NbW2Re4 [I4mm, #107]
functional: HSE06
average DOS within approximately ±0.2 eV of the Fermi level: 0.567 states/eV per atom

HfGa5 [Cmmm, #65]
functional: r2SCAN
average DOS within approximately ±0.2 eV of the Fermi level: 0.386 states/eV per atom

β-Nb2N
functional: LDA
average DOS within approximately ±0.2 eV of the Fermi level: 0.384 states/eV per atom

Ca2PdNiZn [Imm2, #44], biaxially strained by -1.5% in the (001) plane
functional: PBEsol
average DOS within approximately ±0.2 eV of the Fermi level: 0.456 states/eV per atom
strain energy: 2.908 meV atom⁻¹
average in-plane stress (tensile positive): -1.554 GPa

AgAu2Al [P63/mmc, #194]
functional: r2SCAN
average DOS within approximately ±0.2 eV of the Fermi level: 0.325 states/eV per atom

LiGaSSe [R3m, #160]
functional: vdW-DF-cx
average DOS within approximately ±0.2 eV of the Fermi level: 0.107 states/eV per atom

MgMnZn6 [Amm2, #38]
functional: PBEsol
average DOS within approximately ±0.2 eV of the Fermi level: 0.362 states/eV per atom
DOS spin polarization near E_F: -24.68 %
highest spin moment of any atom: 2.918 Bohr magnetons

Y3AgPd2Si2Ge [Amm2]
functional: LAK
average DOS within approximately ±0.2 eV of the Fermi level: 0.512 states/eV per atom

PbCdSn2Sb4 [I-4, #82]
functional: rev-vdW-DF2
average DOS within approximately ±0.2 eV of the Fermi level: 0.407 states/eV per atom

HfTiSe4 [P2/m], -2% biaxial strain in the (100) plane
functional: r2SCAN+D3(BJ)
average DOS within approximately ±0.2 eV of the Fermi level: 0.138 states/eV per atom
strain energy: 8.796 meV atom⁻¹
average in-plane stress (tensile positive): -2.982 GPa

Ge2C [I-4m2, #119], at the lattice parameters of Si2C
functional: SOGGA11
average DOS within approximately ±0.2 eV of the Fermi level: 0.204 states/eV per atom

ZrTiSe4 [P2/m], -2% uniaxial strain along [010]
functional: LDA
average DOS within approximately ±0.2 eV of the Fermi level: 0.237 states/eV per atom

Au5Ag4Bi [P3m1]
functional: r2SCAN
average DOS within approximately ±0.2 eV of the Fermi level: 0.278 states/eV per atom

Ba2RhPdSn4 [Amm2, #38], at a pressure of 6 GPa
functional: SCAN
average DOS within approximately ±0.2 eV of the Fermi level: 0.406 states/eV per atom

TaSe2, 2D slab, 2L, parallel, top-layer Se over bottom-layer Ta
functional: r2SCAN+rVV10
average DOS within approximately ±0.2 eV of the Fermi level: 0.556 states/eV per atom

CaCuP2 [Cmcm], (100) surface, 10.2 Å film
functional: LDA
average DOS within approximately ±0.2 eV of the Fermi level: 0.346 states/eV per atom

Sc5Zn4Al [P4/mmm]
functional: HSE12s
average DOS within approximately ±0.2 eV of the Fermi level: 0.531 states/eV per atom

Mo2Cu3 [P4/nmm, #129]
functional: HSE06
average DOS within approximately ±0.2 eV of the Fermi level: 0.470 states/eV per atom

Yb2NiPdSb2 [P-4m2, #115]
functional: AM05
remark: 4f moments left out
average DOS within approximately ±0.2 eV of the Fermi level: 0.836 states/eV per atom
highest spin moment of any atom: 0.000 Bohr magnetons

ScBi2S4 [R-3m, #166]
functional: rVV10
average DOS within approximately ±0.2 eV of the Fermi level: 0.434 states/eV per atom
C11: 84.29 GPa
C12: 31.74 GPa
C13: 28.28 GPa
C33: 79.69 GPa
C44: 2.86 GPa

Ta3B4 [Immm]
functional: SOGGA
average DOS within approximately ±0.2 eV of the Fermi level: 0.261 states/eV per atom

Fe2CoPtNi2 [P4mm], -2.4% biaxial strain in the (110) plane
functional: PBEsol+SOC
average DOS within approximately ±0.2 eV of the Fermi level: 1.087 states/eV per atom
highest spin moment of any atom: 2.710 Bohr magnetons
largest absolute orbital contribution to an atom's magnetic moment: 0.077 Bohr magnetons

CaRhAl [P-62m, #189]
functional: HISS
average DOS within approximately ±0.2 eV of the Fermi level: 0.341 states/eV per atom

Ir7Hg [Fm-3m, #225], -1.5% (111) biaxial strain, out-of-plane dimension fixed
functional: r2SCAN
average DOS within approximately ±0.2 eV of the Fermi level: 0.928 states/eV per atom
strain energy: 17.30 meV atom⁻¹
average in-plane stress (tensile positive): -12.89 GPa

V2Ru2Ga [Cmcm, #63]
functional: HSE06
average DOS within approximately ±0.2 eV of the Fermi level: 0.301 states/eV per atom

BiTeSe4 [P2/m, #10], 2D slab, layer count 4
functional: r2SCAN
average DOS within approximately ±0.2 eV of the Fermi level: 0.520 states/eV per atom

Ir3CuAl4 [P2/m, #10]
functional: LDA
average DOS within approximately ±0.2 eV of the Fermi level: 0.350 states/eV per atom

NiAu6Cu5(001) surface [Immm, #71], film 11.9 angstroms in thickness
functional: HSE03
average DOS within approximately ±0.2 eV of the Fermi level: 0.284 states/eV per atom

Hf2GaC [R3m, #160], at a pressure of 8 GPa
functional: r2SCAN+SOC
remark: doubtful: the average over energy may be far from the value at the Fermi level itself, and can even change the other way
average DOS within approximately ±0.2 eV of the Fermi level: 0.246 states/eV per atom

SrPtSn [P4/nmm, #129]
functional: PBEsol
average DOS within approximately ±0.2 eV of the Fermi level: 0.629 states/eV per atom
orientationally averaged unscreened plasma frequency: 3.939 eV
ab-plane unscreened plasma frequency: 4.499 eV
c-axis Drude plasma frequency: 2.461 eV
directionally averaged resistivity–mean free path product: 16.08 10⁻¹⁶ Ω m²
ρλ figure of merit for basal-plane transport: 12.40 10⁻¹⁶ Ω m²

CaPdPO6 [P312], -3.6% biaxial strain in the (0001) plane
functional: HISS
remark: doubtful: the average over energy may be far from the value at the Fermi level itself, and can even change the other way
average DOS within approximately ±0.2 eV of the Fermi level: 0.478 states/eV per atom

TaW2Pb [Ama2, #40]
functional: AM05
average DOS within approximately ±0.2 eV of the Fermi level: 0.492 states/eV per atom